DFT results

Within DFT-r2SCAN, Sc₂RhAu₂ (I4/mmm, tetragonal) is found to have a unit cell volume (Z = 2) of 177.3 Å³ and a volume per atom of 17.73 Å³.
TaW3S4Se4 (P3m1) was studied in PBE+D3(BJ), where its unit cell volume equals 226.8 Å³, its number of atoms in the cell equals 12 and its volume per atom equals 18.90 Å³.
Within DFT-PBEsol, tetragonal HfO₂ is found to have a unit cell volume (6 atoms) of 65.54 Å³.
Zr₅C₄N (I4/m, tetragonal) was studied in DFT-r2SCAN, where its unit cell volume equals 257.6 Å³ and its number of atoms in the cell equals 20.
Within DFT-r2SCAN, Ti₅O₇ (C2/m, monoclinic) is found to have a unit cell volume of 243.4 Å³ and a number of formula units Z of 2.
MgPt₂Al (I4/mmm, tetragonal) was studied in DFT-r2SCAN, where its unit cell volume (8 atoms) equals 118.1 Å³ and its volume per atom equals 14.76 Å³.
Y₄Co₃Ga (Pmm2, orthorhombic) was studied in DFT-PBEsol, where its unit cell volume (8 atoms) equals 162.3 Å³ and its volume per atom equals 20.29 Å³.
Pd₃AuBi₂Sb₆ (R3̄, rhombohedral) was studied in DFT-r2SCAN, where its unit cell volume (hexagonal axes, 36 atoms) equals 875.2 Å³.
BiCu₃SnS₄ (P1, triclinic) was studied in r²SCAN+rVV10, where its unit cell volume (72 atoms) equals 1516 Å³.
CaCo₂As₂ (P3̄m1, trigonal) was studied in MS-B86bl, where its unit cell volume equals 88.17 Å³ and its number of formula units Z equals 1.
Within DFT-r2SCAN, Co4ZnIn3 (P4/mmm) is found to have a unit cell volume (8 atoms) of 110.9 Å³.
Within DFT-r2SCAN, orthorhombic Cr₂B is found to have a unit cell volume of 448.8 Å³, a number of formula units Z of 16 and a volume per atom of 9.350 Å³.
Sc₂SnS₄ (R3̄m, rhombohedral) was studied in HSE06+D3(BJ), where its unit cell volume (hexagonal axes, 21 atoms) equals 487.4 Å³.
Mg3N2 (P-3m1) was studied in TM, where its unit cell volume equals 57.09 Å³ and its number of formula units Z equals 1.
Within PET-OMat-S (machine-learned potential), CuInS2 (Pna21) is found to have a unit cell volume (Z = 4) of 347.7 Å³.
cubic perovskite RbCaH₃ was studied in vdW-DF, where its unit cell volume equals 96.51 Å³ and its number of atoms in the cell equals 5.
Li2Be(NH2)4 (C2) was studied in DFT-HSE06, where its unit cell volume (Z = 2) equals 236.1 Å³.
Within DFT-r2SCAN, ScTa4C5 (R-3m) is found to have a unit cell volume (hexagonal axes) of 339.9 Å³ and a number of atoms in the cell of 30.
Sn2Si2CGe3 (Cmm2) was studied in DFT (LDA), where its unit cell volume equals 334.5 Å³, its number of atoms in the cell equals 16 and its volume per atom equals 20.91 Å³.
Within PBE+D3(BJ)-ATM, layered hexagonal AlN is found to have a unit cell volume of 39.02 Å³ and a number of atoms in the cell of 4.
Within r²SCANh, Sc₅TiN₆ (C2/m, monoclinic) is found to have a unit cell volume (Z = 2) of 261.8 Å³ and a volume per atom of 10.91 Å³.
rhombohedral silver fulminate (AgNCO) was studied in vdW-DF3-opt1, where its unit cell volume (hexagonal axes) equals 1151 Å³ and its number of formula units Z equals 18.
Within r²SCAN+rVV10, Cs₂NaCu₂Cl₆ (C2/m, monoclinic) is found to have a unit cell volume of 616.2 Å³, a number of atoms in the cell of 22 and a volume per atom of 28.01 Å³.
pyrite-type RuS₂ was studied in DFT-PBEsol, where its unit cell volume (12 atoms) equals 173.8 Å³.